DFT results

We ran r2SCAN on the barium copper fluoride BaCu2F7 [C2/c, no. 15] and found that its distance between the nearest copper and fluorine atoms is 1.84 Å and its distance between the nearest barium and fluorine atoms is 2.68 Å.